Computed values

HSE06 hybrid DFT run on Sn2OF2 (space group C2/m) finished: theoretical minimum vertical gap between the valence and conduction bands = 3.28 eV, bandgap calculated with spin–orbit coupling (SOC) = 3.11 eV, theoretical minimum direct band gap with spin-orbit coupling = 3.26 eV
r2SCAN meta-GGA run on Ga7Ge2 (space group C2/m) finished: crystal density = 5.66 g/cc, atomization energy per atom = 3.01 eV/atom, total DOS at the Fermi energy = 0.182 per eV per atom
r2SCAN meta-GGA run on Sr2Pt6Ge3 (space group P-62m) finished: electric field gradient V_zz at Sr = 3.95 ×10²¹ V/m², EFG asymmetry parameter η at the Sr site = 0.00, Sr quadrupolar coupling constant C_Q (absolute value) = 29.1 MHz, highest nuclear quadrupole resonance frequency of strontium = 4.86 MHz, electric field gradient V_zz at Ge = 7.80 ×10²¹ V/m², EFG asymmetry parameter η at the Ge site = 0.61
r2SCAN+rVV10 run on Cu2InGaTe4 (space group I-4) finished: mean Cu on-site force constant = 69 N/m, mean In on-site force constant = 119 N/m, mean Ga on-site force constant = 120 N/m, mean Te on-site force constant = 128 N/m
r2SCAN meta-GGA run on CuH (space group P63mc) finished: rms vibrational amplitude of copper along a single axis at T = 298 K = 0.144 Å, rms vibrational amplitude of hydrogen along a single axis at T = 298 K = 0.167 Å
r2SCAN+rVV10 run on PtS2 (space group P63mc), T = 300 K finished: median heat-carrier MFP = 270 nm, median group velocity of heat-carrying phonons = 3.0 km/s, median heat-carrier lifetime = 63 ps
r2SCAN meta-GGA run on BaPt6B3 (space group P1) finished: number of 5p electrons per barium atom in filled states = 6.0, centre of gravity of the occupied Ba 5p states with respect to the Fermi energy = -13.01 eV, number of 5d electrons per platinum atom in filled states = 8.9, centre of gravity of the occupied Pt 5d states with respect to the Fermi energy = -3.70 eV, number of 2p electrons per boron atom in filled states = 2.5, centre of gravity of the occupied B 2p states with respect to the Fermi energy = -4.98 eV
r2SCAN + spin-orbit coupling run on Li2TaO3 (space group C2/m) (remark: The undoped crystal's own electrons and holes change the coefficient by 10 μV/K or more up to 10¹⁸ per cm³ at 600 K and up to 10¹⁹ at 900 K, and the second set's often at heavier doping and lower temperature too. Those values hang on the gap, and on giving electrons and holes the same relaxation time. r2SCAN usually makes a gap too narrow. HSE06 gives these bands a gap of 1.46 eV) finished: σ/τ in the direction of maximum conductivity at zero doping and T = 600 K = 0.017 ×10¹⁸ per Ω m s, σ/τ in the direction of maximum conductivity at zero doping and T = 900 K = 0.26 ×10¹⁸ per Ω m s, second-largest eigenvalue of the σ/τ tensor at zero doping and 600 K = 0.012 ×10¹⁸ per Ω m s, second-largest eigenvalue of the σ/τ tensor at zero doping and 900 K = 0.18 ×10¹⁸ per Ω m s, smallest eigenvalue of the σ/τ tensor at zero doping and 600 K = 0.0099 ×10¹⁸ per Ω m s, smallest eigenvalue of the σ/τ tensor at zero doping and 900 K = 0.15 ×10¹⁸ per Ω m s
r2SCAN meta-GGA run on TbFeSi (space group P4/nmm) finished: crystal density = 7.37 g/cc, decomposition energy ΔE_d (compound minus competing phases) = 53 meV/atom, total DOS at the Fermi energy = 0.77 per eV per atom
r2SCAN+rVV10 run on C22H42Cl4N4Pd (space group C2/m) finished: E above hull = 129 meV/atom, atomization energy per atom = 4.28 eV/atom, crystal density = 1.52 g/cc
r2SCAN meta-GGA run on Ag6SbF12 (space group R-3) finished: DOS at E_F with SOC = 0.36 per eV per atom
PET-OMAD-S+D3(BJ) (machine-learned potential) run on Ti2HgCl4 (space group C2/m), at 1 GPa finished: lowest ω_opt(Γ) (< 0 if imaginary) = 19.09 cm-1